Simulation summary

MgHg2Zn2Se5 (space group I-4m2) by HSE -> unit-cell volume 523.9 Å³, number of formula units Z 2
rutile iron(II) fluoride by r²SCAN -> unit-cell volume (6 atoms) 71.91 Å³
monoclinic Sc<sub>6</sub>SiTe<sub>4</sub>S (space group No. 12) by OFR2 -> unit-cell volume 549.2 Å³, number of atoms in the cell 24
tetragonal Y<sub>2</sub>NBi (space group No. 129) by HSE -> unit-cell volume 185.9 Å³, number of formula units Z 2, volume per atom 23.24 Å³
cubic BaPdAs (space group No. 198) by r2SCAN+rVV10 -> unit-cell volume (12 atoms) 307.6 Å³, volume per atom 25.63 Å³
A15 Zr<sub>3</sub>Au by HSE06+D3 -> unit-cell volume 157.8 Å³, number of atoms in the cell 8, volume per atom 19.73 Å³
trigonal In<sub>2</sub>AlP<sub>3</sub> (space group No. 156) by r2SCAN+rVV10 -> unit-cell volume (Z = 1) 142.1 Å³, volume per atom 23.68 Å³
tetragonal Ba<sub>3</sub>CrO<sub>5</sub> (space group No. 140) by r²SCAN -> unit-cell volume 621.7 Å³, number of atoms in the cell 36, volume per atom 17.27 Å³